First-principles data

Task: estimate the r²SCAN result for tetragonal RhRuHfSc (P4mm, tetragonal).
Answer: cell volume V (4 atoms) 67.08 Å³

Task: estimate the r²SCAN result for rhombohedral Nb8Li3Na5O24 (R-3, rhombohedral).
Answer: cell volume (hexagonal axes) 2926 Å³ and number of formula units Z 6

Task: estimate the LDA result for NaCl-type barium sulfide.
Answer: conventional cell volume 248.3 Å³ and number of atoms in the cell 8

Task: estimate the r²SCAN result for stannite-type SnFeAg2S4.
Answer: cell volume (16 atoms) 365.8 Å³

Q: What does HSE06 give for tetragonal Al2Co3Ni (P4/mmm, tetragonal) (remark: doubtful)?
A: The volume of the conventional unit cell is 72.20 Å³ and the number of atoms in the cell is 6.

Task: estimate the GGA-PBEsol result for orthorhombic cadmium sulphate (Cmcm, orthorhombic).
Answer: conventional cell volume (Z = 4) 292.4 Å³

Task: estimate the r²SCAN result for tetragonal ZnPd5 (P4/mmm, tetragonal).
Answer: unit cell volume 88.01 Å³ and number of atoms in the cell 6

Task: estimate the GGA-PBEsol result for rhombohedral ZnCaPH (R-3m, rhombohedral).
Answer: volume of the unit cell (hexagonal axes, Z = 6) 385.5 Å³

Q: What does r²SCAN+U give for orthorhombic cobalt oxide hydroxide (Pnma, orthorhombic)?
A: The unit cell volume is 113.0 Å³ and the number of formula units Z is 4.

Task: estimate the SevenNet-0 (machine-learned potential) result for β′-ZnAg (Pm-3m).
Answer: conventional cell volume 32.58 Å³ and number of formula units Z 1

Task: estimate the r²SCAN+rVV10 result for SrZrO3 (Pnma).
Answer: cell volume (20 atoms) 275.6 Å³

Q: What does r²SCAN+rVV10 give for K3Ce3InSe8 (R-3m)?
A: The cell volume V (hexagonal axes) is 1422 Å³ and the number of formula units Z is 3.